4H-SiC, interstitial As; r2SCAN with HSE06 band edges (remark: further charges may be stable); average phonon energy ⟨ħω⟩ for electron trapping at a defect of charge +2: 60 meV; vertical emission energy for radiative electron capture by the +2 state: 1.16 eV